Compound  Symmetry  System  Functional  Remark  Result
InAsS₃  No. 36  -  HSE06 + spin-orbit coupling  -  intrinsic electrical conductivity in the a direction divided by the relaxation time at 900 K 0.0028 ×10¹⁸ per Ω m s; relaxation-time-normalized electrical conductivity of the undoped crystal parallel to the b axis at 900 K 0.00029 ×10¹⁸ per Ω m s; σc/τ (undoped, 900 K) 0.00043 ×10¹⁸ per Ω m s
Er₅Si₃C  No. 193  -  r²SCAN  -  unscreened free-carrier plasma energy ħω_p 2.10 eV; smallest principal value of unscreened ħω_p 1.29 eV; position of the lowest plasmon resonance 15.30 eV; αs (opaque sample) 52 %; T_lum (film thickness 10 nm) 28 %; width of the energy range where the principal components of Re ε differ in sign 0.00 eV
TiRuAl₂  No. 123  -  r²SCAN  -  elastic Debye temperature θD 539.0 K
Ga2GeSe4  Cccm  -  r²SCAN  -  density 5.18 g cm⁻³
Mn₄Co₄BiSb₃  No. 215  -  PET-OMat-S (machine-learned potential)  without LO-TO splitting  highest-frequency Γ mode without LO–TO splitting 238 cm-1
P-43m Cu3VS4(110) on Cmc21 Si2N2O(110)  -  -  r2SCAN+rVV10  -  minimum distance across the interface d_min 1.86 Å
Sr6SeTe5  C2/m  -  HISS  -  calculated largest gap near EF 2.832 eV; calculated energy gap between occupied and unoccupied states 2.832 eV
BiGeTe₃  No. 162  conduction-band electrons  HSE06 + spin-orbit coupling  -  Seebeck coefficient (1e+18 cm⁻³ doping, 300 K) -165 μV/K; Seebeck coefficient (1e+19 cm⁻³ doping, 300 K) -74 μV/K; Seebeck coefficient (1e+20 cm⁻³ doping, 300 K) -50 μV/K
amorphous Sb16As14Se70  -  -  r2SCAN+rVV10  a learned potential made the glass; this method failed its lab check; its conductivities tend to be low  Allen–Feldman thermal conductivity κAF at T = 600 K 0.147 W/(m·K)
MgCrMn₂B₄  No. 47  -  r²SCAN  -  density of electronic states g(E) within roughly 0.2 eV on either side of the Fermi level 0.344 states/eV per atom; VRH shear modulus G 157.0 GPa; modulus of elasticity (Hill average) 372.6 GPa; ν_VRH 0.186; speed of sound (longitudinal, polycrystalline) 8.751 km/s; vt (polycrystal) 5.433 km/s
C₆H₄BCl₃N₂Se  No. 12  at 1.5 GPa  PET-OMAD-S+D3(BJ) (machine-learned potential)  without LO-TO splitting  highest-frequency Γ mode without LO–TO splitting 3174 cm-1
Hg₆As₂IBr₂  No. 2  -  r2SCAN+rVV10  -  Hg–As nearest-neighbor distance 2.48 Å; Hg–Br nearest-neighbor distance 2.53 Å; Hg–I nearest-neighbor distance 3.08 Å
Ti₃Ta  No. 25  -  r²SCAN  -  resistivity × MFP, worst axis 13.6 ×10⁻¹⁶ Ω m²; spin polarization of the current 6 %
Te(101̄0) (P3₁21)/NaF(100) (Fm3̄m) stack  -  -  r2SCAN+rVV10 with HSE06 band edges  -  VBO (film relative to the substrate) 3.97 eV; CBO (film relative to the substrate) -4.46 eV
BeSnSb2  I-42d  electrons  HSE06 + spin-orbit coupling  -  highest power factor normalised by the relaxation time at room temperature 6.7 ×10¹⁰ W/(m K² s); highest power factor normalised by the relaxation time at 600 K 26 ×10¹⁰ W/(m K² s); highest power factor normalised by the relaxation time at 900 K 55 ×10¹⁰ W/(m K² s)
MgHfIrCu  No. 216  -  r²SCAN  -  ε2 at 0.5 eV excluding the intraband (Drude) term 42; ε2 at 0.75 eV excluding the intraband (Drude) term 42; ε2 at 1 eV excluding the intraband (Drude) term 37; ε2 at 1.25 eV excluding the intraband (Drude) term 25; ε2 at 1.5 eV excluding the intraband (Drude) term 12; ε2 at 2 eV excluding the intraband (Drude) term 9.4
Zr₃NiAl₃Si₂  No. 189  -  r²SCAN  -  ⟨q_Bader⟩(Zr) 1.37 e; ⟨q_Bader⟩(Ni) -3.02 e; ⟨q_Bader⟩(Al) 1.25 e; ⟨q_Bader⟩(Si) -2.42 e
TaMn₄Al  No. 216  -  r²SCAN  -  Ta 5d contribution to N(EF) in states per eV per Ta atom 0.53; Mn 3d contribution to N(EF) in states per eV per Mn atom 0.79; Al 3p contribution to N(EF) in states per eV per Al atom 0.29
CoP₂O₆  No. 15  T = 600 K  r2SCAN+U  -  intragrain lattice thermal conductivity along a for a grain size of 100 nm 1.1 W/(m·K)
CsMoO(P₂O₇)  No. 14  -  r2SCAN+U  -  elastic modulus c46 -2.1 GPa
Y2Pt2In  P4/mbm  (110) surface, ending in half a plane of In over Y  r²SCAN  -  workfunction 3.83 eV
MgReN3  Fmmm  -  r²SCAN  -  atomic volume 19.7 Å³ per atom
La₂Mn₃IrSi₄  No. 115  -  r²SCAN  -  G 68.7 GPa; elastic modulus 168 GPa; Poisson's ratio (μ) 0.23; density 6.82 g cm⁻³; bulk modulus of elasticity 102 GPa; Ranganathan–Ostoja-Starzewski anisotropy index 0.22
Li₅CuO₄  No. 12  -  PBEsol+U  -  bulk modulus K 82 GPa
C2/m Sc2Si2O7(110) on Fd-3m C(111)  -  -  r2SCAN+rVV10 with HSE06 band edges  -  VBO (film relative to the substrate) -3.25 eV; CBO (film relative to the substrate) -2.17 eV
Hf₃RhIr₂Al₃  No. 189  -  r²SCAN  metallic, and in good metals electrons carry most of the heat  Pugh ratio (K/G) 3.04; compressional wave velocity 4.61 km/s; transverse wave speed cT 2.21 km/s; average elastic wave velocity vm 2.48 km/s; Debye temp. 288 K; κph,min 0.76 W/(m·K)
C₄H₇N₃O₅S  No. 9  -  r2SCAN+rVV10  -  E_hull 96 meV atom⁻¹; atomisation energy per atom 4.62 eV atom⁻¹; density 1.88 g cm⁻³
Y3Au3Al8  C2/m  -  r²SCAN  -  DOS at the Fermi level 0.45 per eV per atom
Rh₂PdB₂  No. 9  -  r²SCAN  metallic, and in good metals electrons carry most of the heat  Pugh ratio (K/G) 3.57; compressional wave velocity 5.49 km/s; transverse wave speed cT 2.48 km/s; average elastic wave velocity vm 2.80 km/s; Debye temp. 371 K; κph,min 1.2 W/(m·K)
VPdCu  No. 129  -  r²SCAN  -  CIELAB lightness L* 83; color coordinate a* -3; colour coordinate b* 3; CIELAB chroma C* 4
h-TiAl₂  -  -  rev-vdW-DF2  -  calculated bandgap energy 0.00 eV
YInGe2O7  C2  +2% biaxial strain in the (001) plane  r²SCAN  -  lowest zone-centre optic mode frequency (negative when imaginary) 96.53 cm-1; mean electronic dielectric constant ε∞ 3.459; direction-averaged n(0) 1.860